DFT-HSE06 gives the (010) surface of BaIn2(P2O7)2 (space group C2/c) (ending in half a plane of O over half a plane of Ba, 2 P, half a plane of O and 2 O, from the bulk band edges) a surface electron affinity of 1.63 eV.

rVV10 gives a 2D sheet of orthorhombic MoWS4 (space group Cmm2) (3L) a surface electron affinity of 4.40 eV.

DFT-r2SCAN predicts that rock-salt lead telluride(110) surface (space group Fm-3m) (slab thickness = 11.4 Å) has a surface electron affinity of 4.18 eV. Experimentally, PbTe (Fm-3m) has a surface electron affinity of 4.6 eV.

DFT-HSE06 gives the (010) surface of KPO3NH3 (space group P21/c) (ending in 3 O over PH3, from the bulk band edges) a surface electron affinity of 1.19 eV.

DFT-r2SCAN gives the (100) surface of Mg6TiO8 (space group Fm-3m) (ending in O over Mg4O2, from the bulk band edges) a surface electron affinity of 1.70 eV.

DFT-PBEsol gives monoclinic AlGaP2(001) surface (space group P2/m) (slab thickness = 19.4 Å) a surface electron affinity of 4.18 eV.

r²SCAN+D3(BJ) gives a sheet of Bi2In2Sb2Te9 (space group Cm) (1 layer) (remark: doubtful) a surface electron affinity of 4.79 eV.

r²SCAN+rVV10 predicts that the (10-1) surface of Ba3Sn2P4 (space group P21/c) (ending in Sn over P, from the bulk band edges) has a surface electron affinity of 2.79 eV.

DFT-HSE06 predicts that the (011) face of orthorhombic lanthanum yttrium oxide (LaYO3) (space group Ibca) (LaO-terminated, with O beneath, from the bulk band edges) has a surface electron affinity of 0.04 eV.

DFT-HSE06 gives the (20-1) surface of BiMoO4F (space group C2/m) (ending in O over Bi, from the bulk band edges) a surface electron affinity of 3.08 eV.

r²SCAN+rVV10 gives chalcopyrite ZnGeSb2(101) surface (terminated by a half-occupied layer of Sb, with Zn, Sb and Ge beneath, from the bulk band edges) a surface electron affinity of 3.99 eV.

DFT-HSE06 gives triclinic Bi2Ba4O9(10-2) surface (space group P-1) (O-terminated, with Ba2Bi4O8 beneath, from the bulk band edges) a surface electron affinity of 3.45 eV.